DFT results

Calculations on La$_{2}$Rh$_{3}$Bi$_{2}$ in I2$_{1}$3 with r²SCAN yield a volume of the unit cell (Z = 4) of 691.3 Å³ and a volume per atom of 24.69 Å³.
Calculations on LaSc2O4 in Cmcm with HSE06 yield a unit cell volume (28 atoms) of 354.0 Å³.
With PBE+D3, we obtain for Bi$_{3}$SbSeS$_{2}$Te$_{3}$ in Cm a unit cell volume of 616.0 Å³ and a number of formula units Z of 2.
Calculations on Nd$_{2}$Sc$_{2}$Mn$_{4}$Ge$_{7}$ in Fmm2 with PBE yield a unit cell volume of 2123 Å³ and a number of atoms in the cell of 120.
With GAM, we obtain for Y$_{4}$CoPtPd in P2/m a volume of the unit cell of 331.9 Å³ and a number of formula units Z of 2.
With PBEsol, at 300 K with vibrations, on the crystal relaxed again in that, we obtain for rock-salt lanthanum monosulphide a conventional cell volume of 197.5 Å³, a number of formula units Z of 4 and a volume per atom of 24.69 Å³.
With r²SCAN, we obtain for K$_{2}$InBi in C2/c a cell volume V (Z = 8) of 1284 Å³ and a volume per atom of 40.14 Å³.
Calculations on AgPd$_{5}$Cd$_{2}$ in I4/mmm with r²SCAN yield a cell volume V of 260.4 Å³, a number of atoms in the cell of 16 and a volume per atom of 16.28 Å³.
Calculations on Sr$_{4}$PbI$_{4}$ in C2/m with r2SCAN+rVV10 yield a unit-cell volume of 762.5 Å³ and a number of atoms in the cell of 18.
Calculations on La$_{4}$Mn$_{2}$FeCoSn$_{4}$ in I$\bar{4}$2m with MACE-MPA-0 (machine-learned potential) yield a volume of the unit cell of 612.6 Å³ and a number of formula units Z of 2.
Calculations on Ta5Os3B4 in Pmmm with PBE yield a cell volume V of 152.4 Å³ and a number of formula units Z of 1.
Calculations on FrNa4Br5 in Immm with mBEEF yield a cell volume of 644.1 Å³, a number of formula units Z of 2 and a volume per atom of 32.21 Å³.